Computed values

* BaPt4As6 [C2/c]: r2SCAN conduction-band density-of-states effective mass 0.54 m_0, effective density of states in the conduction band at 300 K 9.9e+18 cm^-3, energy distance from the lowest conduction band to the next 0.55 eV, hole effective mass mh* 0.41 m_0, DOS effective mass m*_DOS (holes) 0.67 m_0, effective density of states in the valence band at 300 K 1.4e+19 cm^-3
* RaGaAlO4 [P321, No. 150]: r2SCAN conduction-band density-of-states effective mass 0.38 m_0, effective density of states in the conduction band at 300 K 5.9e+18 cm^-3, energy distance from the lowest conduction band to the next 1.82 eV, hole effective mass mh* 7.9 m_0, DOS effective mass m*_DOS (holes) 18 m_0, effective density of states in the valence band at 300 K 1.9e+21 cm^-3
* NaSr3OsO6 [R-3c, No. 167]: r2SCAN conduction-band density-of-states effective mass 8.3 m_0, effective density of states in the conduction band at 300 K 6e+20 cm^-3, energy offset of the next same-spin conduction band 0.00 eV, hole effective mass mh* 8.6 m_0, DOS effective mass m*_DOS (holes) 15 m_0, effective density of states in the valence band at 300 K 1.4e+21 cm^-3
* CsSbF4 [Pbam, No. 55]: r2SCAN conduction-band density-of-states effective mass 6.7 m_0, effective density of states in the conduction band at 300 K 4.3e+20 cm^-3, energy distance from the lowest conduction band to the next 0.00 eV, hole effective mass mh* 7.2 m_0, DOS effective mass m*_DOS (holes) 11 m_0, effective density of states in the valence band at 300 K 9.3e+20 cm^-3
* LiLa4RhO8 [Cmmm]: r2SCAN conduction-band density-of-states effective mass 19 m_0, effective density of states in the conduction band at 300 K 2.1e+21 cm^-3, energy offset of the next same-spin conduction band 0.19 eV, hole effective mass mh* 23 m_0, DOS effective mass m*_DOS (holes) 14 m_0, effective density of states in the valence band at 300 K 1.2e+21 cm^-3
* Cs3Rb2NaBr6 [C2/m, No. 12]: r2SCAN+rVV10 conduction-band density-of-states effective mass 0.38 m_0, effective density of states in the conduction band at 300 K 5.9e+18 cm^-3, energy distance from the lowest conduction band to the next 1.41 eV, hole effective mass mh* 4.2 m_0, DOS effective mass m*_DOS (holes) 5.8 m_0, effective density of states in the valence band at 300 K 3.5e+20 cm^-3
* Cm2S3 [Pnma, No. 62]: r2SCAN conduction-band density-of-states effective mass 0.48 m_0, effective density of states in the conduction band at 300 K 8.3e+18 cm^-3, energy offset of the next same-spin conduction band 0.91 eV, hole effective mass mh* 0.95 m_0, DOS effective mass m*_DOS (holes) 1.0 m_0, effective density of states in the valence band at 300 K 2.5e+19 cm^-3
* Gd2W3O12 [Pbcn]: r2SCAN conduction-band density-of-states effective mass 4.5 m_0, effective density of states in the conduction band at 300 K 2.4e+20 cm^-3, energy offset of the next same-spin conduction band 0.00 eV, hole effective mass mh* 29 m_0, DOS effective mass m*_DOS (holes) 16 m_0, effective density of states in the valence band at 300 K 1.6e+21 cm^-3
* MgGaAlO4 [P4122]: r2SCAN conduction-band density-of-states effective mass 0.35 m_0, effective density of states in the conduction band at 300 K 5.3e+18 cm^-3, energy distance from the lowest conduction band to the next 1.89 eV, hole effective mass mh* 2.9 m_0, DOS effective mass m*_DOS (holes) 7.1 m_0, effective density of states in the valence band at 300 K 4.8e+20 cm^-3
* GeO2 [Ima2, No. 46]: r2SCAN conduction-band density-of-states effective mass 0.51 m_0, effective density of states in the conduction band at 300 K 9.2e+18 cm^-3, energy distance from the lowest conduction band to the next 2.76 eV, hole effective mass mh* 8.9 m_0, DOS effective mass m*_DOS (holes) 11 m_0, effective density of states in the valence band at 300 K 9.2e+20 cm^-3
* Rb2S2 [P-62m, No. 189]: r2SCAN+rVV10 conduction-band density-of-states effective mass 0.74 m_0, effective density of states in the conduction band at 300 K 1.6e+19 cm^-3, energy distance from the lowest conduction band to the next 0.26 eV, hole effective mass mh* 4.3 m_0, DOS effective mass m*_DOS (holes) 8.3 m_0, effective density of states in the valence band at 300 K 6e+20 cm^-3
* CrH2C4PO4 [Cmce, No. 64]: r2SCAN+rVV10 conduction-band density-of-states effective mass 12 m_0, effective density of states in the conduction band at 300 K 1.1e+21 cm^-3, energy distance from the lowest conduction band to the next 0.00 eV, hole effective mass mh* 8.0 m_0, DOS effective mass m*_DOS (holes) 8.4 m_0, effective density of states in the valence band at 300 K 6.1e+20 cm^-3
* K3Na5Cl8 [R-3m]: r2SCAN+rVV10 conduction-band density-of-states effective mass 0.43 m_0, effective density of states in the conduction band at 300 K 7e+18 cm^-3, energy distance from the lowest conduction band to the next 1.49 eV, hole effective mass mh* 3.8 m_0, DOS effective mass m*_DOS (holes) 5.2 m_0, effective density of states in the valence band at 300 K 3e+20 cm^-3
* Ba2La2MgTi3O12 [R-3m, No. 166]: r2SCAN conduction-band density-of-states effective mass 4.1 m_0, effective density of states in the conduction band at 300 K 2.1e+20 cm^-3, energy distance from the lowest conduction band to the next 0.00 eV, hole effective mass mh* 1.9 m_0, DOS effective mass m*_DOS (holes) 2.5 m_0, effective density of states in the valence band at 300 K 9.9e+19 cm^-3
* Cs2Tl3InBr6 [C2/m, No. 12]: r2SCAN+rVV10 conduction-band density-of-states effective mass 1.4 m_0, effective density of states in the conduction band at 300 K 4.1e+19 cm^-3, energy distance from the lowest conduction band to the next 0.45 eV, hole effective mass mh* 0.84 m_0, DOS effective mass m*_DOS (holes) 1.9 m_0, effective density of states in the valence band at 300 K 6.5e+19 cm^-3
* CsKTi2Br8 [P-1, No. 2]: r2SCAN+U+rVV10 conduction-band density-of-states effective mass 12 m_0, effective density of states in the conduction band at 300 K 9.8e+20 cm^-3, energy offset of the next same-spin conduction band 0.00 eV, spin splitting between the conduction band edges 0.74 eV, hole effective mass mh* 9.8 m_0, DOS effective mass m*_DOS (holes) 4.2 m_0
* ZnIn2CrO6 [P1, No. 1]: r2SCAN+U conduction-band density-of-states effective mass 7.5 m_0, effective density of states in the conduction band at 300 K 5.2e+20 cm^-3, energy offset of the next same-spin conduction band 1.62 eV, spin splitting between the conduction band edges 1.60 eV, hole effective mass mh* 4.5 m_0, DOS effective mass m*_DOS (holes) 5.3 m_0
* K2GeBr2Cl2 [I4/mmm, No. 139]: r2SCAN+rVV10 conduction-band density-of-states effective mass 0.89 m_0, effective density of states in the conduction band at 300 K 2.1e+19 cm^-3, energy distance from the lowest conduction band to the next 0.00 eV, hole effective mass mh* 0.19 m_0, DOS effective mass m*_DOS (holes) 0.72 m_0, effective density of states in the valence band at 300 K 1.5e+19 cm^-3
* C7H9FO2 [C2/c]: r2SCAN+rVV10 conduction-band density-of-states effective mass 4.5 m_0, effective density of states in the conduction band at 300 K 2.4e+20 cm^-3, energy distance from the lowest conduction band to the next 0.00 eV, hole effective mass mh* 3.6 m_0, DOS effective mass m*_DOS (holes) 7.0 m_0, effective density of states in the valence band at 300 K 4.6e+20 cm^-3
* Rb2NaTiCl6 [C2/m]: r2SCAN+U+rVV10 conduction-band density-of-states effective mass 7.8 m_0, effective density of states in the conduction band at 300 K 5.5e+20 cm^-3, energy offset of the next same-spin conduction band 0.02 eV, DOS effective mass m*_DOS (holes) 17 m_0, effective density of states in the valence band at 300 K 1.8e+21 cm^-3, splitting between the top valence band and the next same-spin band 1.57 eV
* (VO)2(SeO3)2·5H2O [C2/c, No. 15]: r2SCAN+U+rVV10 conduction-band density-of-states effective mass 14 m_0, effective density of states in the conduction band at 300 K 1.3e+21 cm^-3, energy offset of the next same-spin conduction band 0.02 eV, hole effective mass mh* 7.8 m_0, DOS effective mass m*_DOS (holes) 9.1 m_0, effective density of states in the valence band at 300 K 6.9e+20 cm^-3
* CaAcCr2O8 [I-4m2]: r2SCAN+U conduction-band density-of-states effective mass 16 m_0, effective density of states in the conduction band at 300 K 1.7e+21 cm^-3, energy offset of the next same-spin conduction band 0.00 eV, hole effective mass mh* 6.6 m_0, DOS effective mass m*_DOS (holes) 5.9 m_0, effective density of states in the valence band at 300 K 3.6e+20 cm^-3
* CaMg5(CO3)(PO4)3(OH) [P-1, No. 2]: r2SCAN+rVV10 conduction-band density-of-states effective mass 0.55 m_0, effective density of states in the conduction band at 300 K 1e+19 cm^-3, energy distance from the lowest conduction band to the next 0.39 eV, hole effective mass mh* 22 m_0, DOS effective mass m*_DOS (holes) 16 m_0, effective density of states in the valence band at 300 K 1.6e+21 cm^-3
* 19H-SiC: r2SCAN conduction-band density-of-states effective mass 0.90 m_0, effective density of states in the conduction band at 300 K 2.1e+19 cm^-3, energy distance from the lowest conduction band to the next 0.06 eV, hole effective mass mh* 1.6 m_0, DOS effective mass m*_DOS (holes) 2.2 m_0, effective density of states in the valence band at 300 K 8.4e+19 cm^-3 [observed: SiC (phase not stated): hole mass 1 m_e]